ZrSe$_2$ (R-3m); r2SCAN+rVV10; S$_{vib}$(50 K): 13.8 J/(mol K); S$_{vib}$(100 K): 40.5 J/(mol K); S$_{vib}$(200 K): 82.5 J/(mol K); S$_{vib}$(298 K): 110.4 J/(mol K); S$_{vib}$(600 K): 161.1 J/(mol K); S$_{vib}$(1000 K): 199.2 J/(mol K)
FeCo$_5$Ni$_2$ (I4/mmm); DFT-r2SCAN; energy above hull (E$_{hull}$): 79 meV atom⁻¹; cohesive energy per atom: 4.69 eV per atom; electronic density of states at the Fermi level N(E$_F$): 0.95 per eV per atom; band value of the electronic specific heat coefficient: 17.92 mJ/(mol K²); density: 8.96 g/cm³
Cr3N2, (0001) film, about 7 Å thick, with O for the outermost N; PBEsol+DMFT; Sommerfeld coefficient γ: 24.790 mJ/(mol K²)
MnSe$_2$ (R-3m); r2SCAN+rVV10; energy above hull (E$_{hull}$): 6 meV atom⁻¹; cohesive energy per atom: 3.63 eV per atom; electronic density of states at the Fermi level N(E$_F$): 0.25 per eV per atom; band value of the electronic specific heat coefficient: 1.74 mJ/(mol K²); density: 5.48 g/cm³